{"compound": "AlV2", "space_group": "Cmcm, No. 63", "method": "r2SCAN+D3(BJ)-ATM", "cell volume V [Å³]": 164.2, "number of atoms in the cell": 12}
{"compound": "matlockite-type BaHBr", "method": "DFT (r2SCAN)", "cell volume V (6 atoms) [Å³]": 153.1}
{"compound": "CuAl", "space_group": "R-3m, No. 166", "method": "AM05", "cell volume V (hexagonal axes) [Å³]": 79.56, "number of formula units Z": 3}
{"compound": "ZrRh2Li", "space_group": "P4/mmm", "method": "DFT (PBEsol)", "cell volume V (Z = 1) [Å³]": 58.60}
{"compound": "InPd4Si", "space_group": "Pnma, No. 62", "method": "DFT (r2SCAN)", "cell volume V [Å³]": 376.3, "number of atoms in the cell": 24}
{"compound": "CuAcF6", "space_group": "R-3m, No. 166", "method": "DFT (r2SCAN)", "cell volume V (hexagonal axes, Z = 3) [Å³]": 303.8, "volume per atom [Å³]": 12.66}
{"compound": "FeCu3Li4O8", "space_group": "R-3m, No. 166", "method": "r2SCAN+U", "cell volume V (hexagonal axes) [Å³]": 418.1, "number of formula units Z": 3}
{"compound": "Zr12CsGe12Sb8Te4", "space_group": "I4/mmm, No. 139", "method": "r2SCAN+rVV10", "cell volume V (Z = 2) [Å³]": 1637}
{"compound": "ScCl3", "space_group": "Pmmn, No. 59", "method": "HSE06+D3", "cell volume V [Å³]": 216.4, "number of formula units Z": 2, "volume per atom [Å³]": 27.05}
{"compound": "AlB3As4", "space_group": "P-43m, No. 215", "method": "DFT (r2SCAN)", "cell volume V (Z = 1) [Å³]": 128.0}
{"compound": "Y2BeAl2O7", "space_group": "P-421m", "method": "DFT (r2SCAN)", "cell volume V [Å³]": 276.0, "number of formula units Z": 2, "volume per atom [Å³]": 11.50}
{"compound": "MnScAsO", "space_group": "P4/nmm, No. 129", "method": "r2SCAN+rVV10", "cell volume V [Å³]": 119.2, "number of atoms in the cell": 8}
{"compound": "MgPt2La2", "space_group": "C2/m, No. 12", "method": "PET-MAD-S 1.6 (machine-learned potential)", "cell volume V [Å³]": 238.9, "number of atoms in the cell": 10}
{"compound": "Ac2CdO4", "space_group": "I4/mmm, No. 139", "method": "DFT (r2SCAN)", "cell volume V [Å³]": 235.0, "number of formula units Z": 2}
{"compound": "InGaS3", "space_group": "Cmc21", "method": "r2SCAN+rVV10", "cell volume V [Å³]": 445.8, "number of atoms in the cell": 20}
{"compound": "Al5Cu3Pt2", "space_group": "P4/mmm, No. 123", "method": "EAM (force field)", "remark": "doubtful: it relaxed to a cell whose proportions differ from the given one's by over 8%", "cell volume V (Z = 1) [Å³]": 150.0}